Compound	Symmetry	Method	Heat capacity Cv at 50 K [J/(mol K)]	Heat capacity Cv at 100 K [J/(mol K)]	Heat capacity Cv at 200 K [J/(mol K)]	Heat capacity Cv at 298 K [J/(mol K)]	Heat capacity Cv at 600 K [J/(mol K)]	Heat capacity Cv at 1000 K [J/(mol K)]	observed
potassium octafluorotantalate (K3TaF8)	P63mc	r2SCAN	74	148	224	258	287	295	-
CaFe2(P2O7)2	P-1	r²SCAN+U	48	136	262	338	449	494	-
CoZnLa2O6	R-3	r²SCAN+U	36	92	166	202	235	244	-
CaFe3O(PO4)3	P21/m	r²SCAN+U	44	132	260	334	436	472	-
Ag2CaSrP2	P-3m1	r2SCAN	55.2	102.6	133.2	141.6	147.6	148.8	-
ZrTiS6	Pm	r²SCAN+rVV10	32.0	90.4	152.0	174.4	192.8	196.8	-
Na2Er2O7B2	P21/c	r2SCAN	38	107	186	228	285	308	-
ZrMgTeO6	P-31c	r2SCAN	20.7	59.4	126.0	165.6	206.1	217.8	-
Al2BeSiN4	I-42m	r2SCAN	2.4	17.6	68.0	111.2	168.8	187.2	-
PuBr3-type dysprosium(III) chloride (DyCl3)	-	r²SCAN+rVV10	26.8	61.2	86.8	93.6	98.0	99.2	DyCl3 (C2/m): heat capacity = 100 J/(mol K) (298 K)
MgY3O	Pm-3m	r2SCAN	31.5	73.0	106.0	115.5	122.5	124.0	-
Ba6SnNb4O18	R-3m	r2SCAN	122	293	490	586	679	708	-
Ag3P2O7	Imma	r2SCAN	68	118	176	214	266	286	-
NiPtB2O6	R-3	r²SCAN+U	12	47	109	150	209	232	-
RhTe6I3	R-3c	r²SCAN+rVV10	129	202	235	243	248	249	-
W2Te3Se	Pm	r²SCAN+rVV10	49.8	103.2	135.0	142.8	147.6	148.8	-
dysprosium formate (Dy(HCO2)3)	R3m	r2SCAN	29	86	144	173	233	273	-
wurtz-stannite SnCdAg2S4	-	r²SCAN+rVV10	76.0	124.0	169.6	184.8	196.0	198.4	-
Cd2HgSe2S	Cmc21	r²SCAN+rVV10	66.6	108.0	135.6	142.8	148.2	148.8	-
GaCuLaSrO5	Cm	r2SCAN	36.9	92.7	155.7	184.5	212.4	219.6	-
Rh2Th	P63/mmc	r2SCAN	39.6	62.4	71.4	73.2	74.4	74.7	-
Ba2VO9P2	C2/c	r²SCAN+U	59	120	195	241	307	332	-
SnRbIO6	P6322	r2SCAN	38.7	75.6	131.4	166.5	206.1	217.8	-
Sn2Cd2AsP3	C2	r²SCAN+rVV10	65.6	116.0	166.4	183.2	195.2	197.6	-